Calculated properties

Within rev-vdW-DF2, trigonal Ti₃STe₅ in P3m1 is found to have a density of states within about 0.2 eV of the Fermi level of 0.511 states/eV per atom.
monoclinic Zr₃S₅Se in Cm (at the lattice parameters of Sn₃S₅Se) was studied in rVV10, where its calculated smallest direct gap equals 0.880 eV.
Within r2SCAN shifted to the HSE06 gap, KPbPdF6 in Imma is found to have a refractive index at long wavelengths of 1.71, an electronic permittivity of 2.94, a refractive index at 589 nm of 1.79, a birefringence at long wavelengths of 0.105, a birefringence at 589 nm of 0.215 and a Abbe number of 9.7.
Within the study of doping limits (r2SCAN, against HSE06's band edges), monoclinic CaSnSiO₅ in C2/c is found to have a n-type doping limit below the conduction-band bottom of 0.83 eV and a p-type doping limit above the valence-band top of 1.35 eV.
rhombohedral ordered In₁.₅Al₀.₅Te₃ in R3 was studied in PBEsol, where its energy of formation equals -0.24 eV per atom.
Within r2SCAN+rVV10, MgSiSe3 in P21/c is found to have an energy above hull of 94 meV/atom, a cohesive energy of 3.76 eV/atom and a density of 3.76 g/cm³.
rhombohedral RbCeZn₂Cl₈ in R-3 was studied in HSE06, where its calculated least direct gap equals 4.86 eV.
Within r2SCAN shifted to the HSE06 gap, trigonal AgCuF₆ in P312 is found to have a refractive index at 589 nm (across c) of 2.50 and a refractive index at 589 nm (along c) of 2.72.
orthorhombic NaPb₂Cl₅ in Cmcm was studied in r2SCAN+rVV10, where its calculated band gap equals 3.43 eV.
Within r2SCAN+rVV10, monoclinic TcICl₃ in Cc is found to have a sizes of spin moments (with spin-orbit coupling, Tc) of 1.80 μB.
monoclinic CoMnO₄ in C2/m was studied in HSE06, where its calculated least direct gap equals 2.46 eV.
Within r2SCAN+rVV10, Cs2TcI5Br in I4mm is found to have an electron mass (in the ab plane) of 2.4 m_e and an electron mass (along c) of 1.3 m_e.
Within r2SCAN + spin-orbit coupling, electron transport in trigonal MgZn₂F₆ in P-31m is found to have a Seebeck coefficient at 900 K (doping 1e+18 per cm³) of -548 μV/K, a Seebeck coefficient at 900 K (doping 1e+19 per cm³) of -352 μV/K and a Seebeck coefficient at 900 K (doping 1e+20 per cm³) of -167 μV/K.
Within r2SCAN+rVV10, orthorhombic CaGeBi in Cmcm is found to have a width of hyperbolic range of 0.00 eV and a mean interband ε2 from 800 to 2500 nm of 43.
HfPt5Ga in P4/mmm was studied in r²SCAN, where its density equals 17.86 g/cm³, its energy above competing phases equals -23 meV/atom, its cohesive energy equals 6.30 eV/atom and its states at Fermi level equals 0.29 per eV per atom.
Within r2SCAN+rVV10, triclinic C₁₈H₁₅BrF₃NO in P1 is found to have an electron mass (at 4° from a) of 1.1 m_e, an electron mass (at 17° from the normal to the ab plane) of 5.1 m_e and an electron mass (at 16° from b) of 8.8 m_e.
Within r²SCAN, orthorhombic Hf₅Fe₂Cu in Cmcm is found to have a largest atomic moment of 1.77 μB, a magnetisation of 0.00 T, a size of the spin polarisation at Fermi level of 0.00 % and a lead of parallel spins over the best other order of -60.8 meV per magnetic atom.
tetragonal AcSbOSe₂ in P4/nmm was studied in r2SCAN+rVV10, where its electrons per atom (filled shells, Ac 6d) equals 1.2, its band centre from the valence band top (filled shells, Ac 6d) equals -2.92 eV, its electrons per atom (filled shells, Ac 5f) equals 0.4, its band centre from the valence band top (filled shells, Ac 5f) equals -2.28 eV, its electrons per atom (filled shells, Sb 5s) equals 1.9 and its band centre from the valence band top (filled shells, Sb 5s) equals -8.84 eV.
monoclinic Co₃Nb(PO₄)₄ in Pm was studied in r2SCAN+U, where its electrons per atom (filled shells, O 2p) equals 5.0 and its band centre from the valence band top (filled shells, O 2p) equals -4.20 eV.
Within r²SCAN, orthorhombic ytterbium orthoaluminate is found to have an electrons per atom (filled shells, O 2p) of 5.1 and a band centre from the valence band top (filled shells, O 2p) of -2.52 eV.
monoclinic Na(NH₃)I in P2₁/m was studied in r2SCAN+rVV10, where its electron mass within layers equals 0.36 m_e, its electron density of states mass equals 0.35 m_e, its effective density of conduction states at 300 K equals 5.2e+18 per cm³, its distance to the next conduction band equals 1.33 eV, its hole mass equals 1.5 m_e and its hole mass within layers equals 1.3 m_e.
the tetragonal CuInS₂(101)/monoclinic PrCuS₂(001) heterojunction was studied in r2SCAN+rVV10 with HSE06 band edges (remark: 4f levels left out), where its valence offset (film less substrate) equals -0.22 eV and its conduction offset (film less substrate) equals -1.09 eV.
tetragonal BeCdSn₂P₄ in I-4 was studied in r²SCAN, where its Frohlich binding (hole) equals 8 meV and its Frohlich binding (electron) equals 7 meV.
Within HSE06, the (100) face of tetragonal Ba₂As in I4/mmm (film 7.4 angstroms in thickness) (remark: doubtful: it includes the strain energy of another functional's geometry) is found to have a surface energy of 0.37 J/m².
monoclinic LiFeI₄ in P2/m (non-spin-polarized) was studied in vdW-DF-cx (remark: doubtful: it includes the strain energy of another functional's geometry), where its energy relative to the ferromagnetic start equals 515.2 meV per Fe atom.
Within r2SCAN+rVV10, Ag2FeSnSe4 in Pmn21 is found to have a largest spin moment within a sphere of 3.31 μB and a best other order less best altermagnet of -8.4 meV per magnetic atom.
trigonal NaCaNpCl₆ in P-31c was studied in r2SCAN+U, where its energy above hull equals 48 meV/atom and its density equals 3.25 g/cm³.
monoclinic Ca₂C₂At in C2/c was studied in r²SCAN, where its absorption of a small sphere in water (400 to 700 nm) equals 8.7 μm²/μm³ and its absorption of a small sphere in water (700 to 1350 nm) equals 14 μm²/μm³.
triclinic C₃₀H₂₄N₄ in P-1 was studied in r2SCAN+rVV10, where its elastic constant (C24) equals 0.5 GPa, its elastic constant (C25) equals -1.3 GPa, its elastic constant (C26) equals -1.1 GPa, its elastic constant (C34) equals -3.7 GPa, its elastic constant (C35) equals 3.6 GPa and its elastic constant (C36) equals 3.1 GPa.
Within r²SCAN, monoclinic Sn₃B₄O₉ in P2₁/c is found to have an electron density of states mass of 1.9 m_e, an effective density of conduction states at 300 K of 6.8e+19 per cm³, a distance to the next conduction band of 0.14 eV, a hole mass of 1.4 m_e, a hole density of states mass of 1.6 m_e and an effective density of valence states at 300 K of 5.2e+19 per cm³.
Within r2SCAN with the coupling to phonons, ZnAl4 in I4/m (spin-orbit: if heavy) is found to have a Sommerfeld coefficient γ in r2SCAN, with any correction for spin-orbit coupling of 5.62 mJ/(mol K²).
PtAuTe4 in C2/m was studied in r2SCAN+rVV10, where its colour CIELAB (L*) equals 89, its colour CIELAB (a*) equals -1, its colour CIELAB (b*) equals 6 and its colour CIELAB (C*) equals 6.